| compound | symmetry | method | splitting of the top two valence bands [eV] |
|---|---|---|---|
| monoclinic Na$_5$O$_5$Ta | C2/c | DFT-r2SCAN | 0.00 |
| Rb2SnAs2 | Ibam | r2SCAN+rVV10 | 0.28 |
| tetragonal AgF$_6$PbTl | P4$_2$nm | DFT-r2SCAN | 0.00 |
| monoclinic DyLi$_3$Pm$_2$Se$_6$ | C2/m | DFT-r2SCAN | 0.11 |
| orthorhombic CaPSbSrZn | Cmc2$_1$ | r2SCAN+rVV10 | 0.51 |
| monoclinic C$_7$H$_4$Ag$_3$O$_5$P | P2$_1$/c | r2SCAN+rVV10 | 0.00 |
| monoclinic strontium gallate | P2$_1$ | DFT-r2SCAN | 0.00 |
| BaCu3InS4 | Ama2 | DFT-r2SCAN | 0.11 |
| rhombohedral O$_7$Pa$_2$Pb | R$\bar{3}$m | DFT-r2SCAN | 0.18 |
| orthorhombic dicesium pentasulfide | P2$_1$2$_1$2$_1$ | r2SCAN+rVV10 | 0.00 |
| LiSH | Ama2 | DFT-r2SCAN | 0.53 |
| orthorhombic ClF$_2$Y | Cmcm | DFT-r2SCAN | 0.60 |
| C12H9BrO | Cc | r2SCAN+rVV10 | 0.00 |
| ScCa2NaBr8 | P2/m | r2SCAN+rVV10 | 0.02 |
| Li3(N2H4)(BH4)3 | P21 | DFT-r2SCAN | 0.04 |
| orthorhombic CsF$_6$InPb | Imma | DFT-r2SCAN | 0.62 |